First-principles data

Compound	Space group	System	Method	Magnetic-ion share of the DMFT DOS at the gap edge where that share is smaller (0 if gapless or if a wide band sets the gap) [%]
Ti11CrAl6N6	P31m, No. 157	double counting: following, bands: r2scan, kelvin: 600	r2SCAN+DMFT at 600 K	0.00
AcMnGa3	Pm-3m, No. 221	double counting: fixed, bands: pbesol, kelvin: 600	PBEsol+DMFT at 600 K with a fixed double counting	0.00